First-principles data

Within HSE, Pb5SSe2Te2 [#166] (R-3m-ordered, unlike-pair fraction 43%) is found to have a computed Eg of 0.9 eV.

Within r2SCAN+rVV10, AsTe [I4/mmm] is found to have a computed Eg of 0.0 eV.

Within r²SCAN, ScHfInAl [P4mm] is found to have a computed Eg of 0.0 eV.

Within HSE, Rh3VS4 [#215] is found to have a computed Eg of 0.0 eV.

Within HSE, RbBiCu2F8 [#97] is found to have a computed Eg of 4.7 eV.

MgCuAl [#74] (under 15 GPa) was studied in HSE, where its computed Eg equals 0.0 eV.

Experiment gives unstrained Au (Fm-3m) a band gap of 0 eV (a metal, no gap). face-centered cubic Au (biaxial ε∥ = -3%, (111) plane) was studied in HSE, where its computed Eg equals 0.0 eV.

Experimentally, Hg3Te2Br2 (I213) has a band gap of 2.7 eV (cubic). Hg3Te2Br2 [#199] was studied in HSE, where its computed Eg equals 2.5 eV.

RbFeTe2 [C2/c] was studied in HSE, where its computed Eg equals 1.4 eV.

Within HSE12s, HfFe6Ge4Si2 [#191] is found to have a computed Eg of 0.0 eV.

CaClI [#12] was studied in HISS, where its computed Eg equals 5.8 eV.

Within HSE, CuPdSbSe3 [P212121] is found to have a computed Eg of 1.1 eV.